1. Sr2Zn3Ga [Fmmm]: DFT-r2SCAN unscreened free-carrier plasma energy ħω_p 4.39 eV, minimum unscreened plasma energy over polarizations 3.22 eV, energy of the lowest-lying plasmon 2.95 eV, extent of the optically clear region above the plasmon energy 0.00 eV, negative of the ratio of the real to the imaginary part of the permittivity at 633 nm 1.7, solar energy absorption of an opaque layer 31 %
2. BaHg3Sc2Ru2O12 [Pn-3]: DFT-HSE06 computed band gap E$_{g}$ 1.5 eV
3. Cr$_{3}$Pd [Pm$\bar{3}$n], fixed V$_{3}$Pd cell: DFT-r2SCAN computed band gap E$_{g}$ 0.0 eV
4. YSc2ZrN4 [R3m]: DFT-r2SCAN first-neighbor distance r(Sc–N) 2.25 angstrom, first-neighbor distance r(Zr–N) 2.27 angstrom, first-neighbor distance r(Y–N) 2.36 angstrom
5. Mg$_{2}$ZnO$_{3}$ [Immm]: AFQMC on cohesion (against r2SCAN) auxiliary-field quantum Monte Carlo correction to the cohesive energy -0.04 eV/atom
6. Nb$_{4}$W$_{2}$RhCu [R$\bar{3}$m]: DFT-PBEsol softest optical mode frequency at q = 0 (negative if unstable) 99.78 cm-1
7. Gd$_{5}$Ge$_{3}$C [P6$_{3}$/mcm]: DFT-r2SCAN mean atoms-in-molecules (AIM) basin volume for Gd 18.9 Å³, mean atoms-in-molecules (AIM) basin volume for Ge 32.6 Å³, mean atoms-in-molecules (AIM) basin volume for C 17.2 Å³
8. CuZrTiO5 [P212121]: r2SCAN+U magnetic moment per atom 0.0 μ_B/atom